Calculated properties

When cubic intermetallic SrMg₄La (F4̄3m) is calculated with r2SCAN, the cell length a is 8.939 Å.